Computed values

According to r2SCAN, barium praseodymium platinum oxide (BaPr2PtO5) (P4/mbm) (remark: 4f levels left out) has an E_hull of 0.0 meV/atom, a mass per unit volume of 8.28 g/cc and a SOC-corrected formation energy of -2.822 eV atom⁻¹.
At the r2SCAN level, rubidium potassium gadolinium fluoride (RbK2GdF6) (C2/m) shows an E_hull of 54 meV/atom, an E_coh of 4.67 eV atom⁻¹ and a mass per unit volume of 3.53 g/cc.
According to r2SCAN, BaCdF4 (Cmc21) has an E_hull of 35 meV/atom, an E_coh of 4.41 eV atom⁻¹ and a mass per unit volume of 5.27 g/cc.
At the r2SCAN level, cesium potassium iridium fluoride (CsKIrF6) (P312) shows an E_hull of 53 meV/atom, an E_coh of 3.93 eV atom⁻¹, a mass per unit volume of 3.94 g/cc and a SOC-corrected formation energy of -2.412 eV atom⁻¹.
At the r²SCAN+rVV10 level, C14H12F2N2O3 (P-1) shows an E_hull of 252 meV/atom, an E_coh of 5.08 eV atom⁻¹ and a mass per unit volume of 1.55 g/cc.
At the r²SCAN+rVV10 level, Tl2CeI4Br2 (C2/m) shows an E_hull of 68 meV/atom, an E_coh of 3.14 eV atom⁻¹, a mass per unit volume of 5.72 g/cc and a SOC-corrected formation energy of -1.120 eV atom⁻¹.
At the r²SCAN+rVV10 level, lithium thallium zinc chloride (LiTlZnCl4) (P21/m) shows an E_hull of 34 meV/atom, an E_coh of 3.11 eV atom⁻¹, a mass per unit volume of 4.11 g/cc and a SOC-corrected formation energy of -1.521 eV atom⁻¹.
At the r2SCAN level, Ag3IrF8 (C2) shows an E_hull of 30 meV/atom, an E_coh of 3.33 eV atom⁻¹, a mass per unit volume of 6.25 g/cc and a SOC-corrected formation energy of -1.448 eV atom⁻¹.
According to r²SCAN+rVV10, SbPS4 (antimony thiophosphate) (P-1) has an E_hull of 0.0 meV/atom, an E_coh of 3.43 eV atom⁻¹, a mass per unit volume of 3.03 g/cc and a SOC-corrected formation energy of -0.314 eV atom⁻¹.
According to r²SCAN+rVV10, cesium zinc indium arsenide (CsZnInAs2) (C2/m) has an E_hull of 3 meV/atom, an E_coh of 2.73 eV atom⁻¹ and a mass per unit volume of 5.11 g/cc.
At the r2SCAN level, barium bismuth oxide (Ba5Bi5O13) (C2) shows an E_hull of 57 meV/atom, an E_coh of 4.56 eV atom⁻¹, a mass per unit volume of 7.66 g/cc and a SOC-corrected formation energy of -1.925 eV atom⁻¹.
At the r2SCAN level, CaP4O11 (Cmce) shows an E_hull of 0.0 meV/atom, an E_coh of 5.41 eV atom⁻¹ and a mass per unit volume of 2.29 g/cc.
At the r²SCAN+U level, lithium lead cobalt oxide (Li4PbCoO6) (C2) shows an E_hull of 30 meV/atom, a mass per unit volume of 5.65 g/cc and a SOC-corrected formation energy of -1.620 eV atom⁻¹.
At the r²SCAN+rVV10 level, C12H12MnN10O2 (P21/c) shows an E_hull of 231 meV/atom, an E_coh of 4.93 eV atom⁻¹ and a mass per unit volume of 1.74 g/cc.
According to r2SCAN, FrTl(SO4)2 (R-3) has an E_hull of 0.0 meV/atom, a mass per unit volume of 5.13 g/cc and a SOC-corrected formation energy of -1.495 eV atom⁻¹.
According to r²SCAN+rVV10, C14H20ClN (P21) has an E_hull of 117 meV/atom, an E_coh of 4.61 eV atom⁻¹ and a mass per unit volume of 1.27 g/cc.
At the r²SCAN+U level, ZnNiSnO(PO4)2 (Pnma) shows an E_hull of 68 meV/atom, a mass per unit volume of 4.33 g/cc and a SOC-corrected formation energy of -2.075 eV atom⁻¹.
According to r2SCAN, Ba5TaN5 (Pbcm) has an E_hull of 0.0 meV/atom, an E_coh of 4.85 eV atom⁻¹, a mass per unit volume of 6.37 g/cc and a SOC-corrected formation energy of -1.023 eV atom⁻¹.
According to r2SCAN, calcium cobalt carbide (Ca4Co3C5) (P-1) has an E_hull of 60 meV/atom, an E_coh of 5.18 eV atom⁻¹ and a mass per unit volume of 3.48 g/cc.
According to r2SCAN, Pb2CuPaS5 (Cmc21) has an E_hull of 0.0 meV/atom, an E_coh of 4.48 eV atom⁻¹, a mass per unit volume of 6.65 g/cc and a SOC-corrected formation energy of -1.020 eV atom⁻¹.
According to r2SCAN, Y2OSe2 (Ibam) has an E_hull of 58 meV/atom, an E_coh of 5.98 eV atom⁻¹ and a mass per unit volume of 5.48 g/cc.
According to r²SCAN+rVV10, RbPuH2Br8 (P-1) has an E_hull of 44 meV/atom, an E_coh of 2.82 eV atom⁻¹, a mass per unit volume of 4.50 g/cc and a SOC-corrected formation energy of -1.083 eV atom⁻¹.
At the r2SCAN level, CuV2O6 (P-1) shows an E_hull of 0.0 meV/atom, an E_coh of 5.49 eV atom⁻¹ and a mass per unit volume of 3.93 g/cc.
According to r²SCAN+rVV10, sodium uranium selenide (Na3USe4) (Cmmm) has an E_hull of 27 meV/atom, an E_coh of 3.92 eV atom⁻¹, a mass per unit volume of 5.13 g/cc and a SOC-corrected formation energy of -1.410 eV atom⁻¹.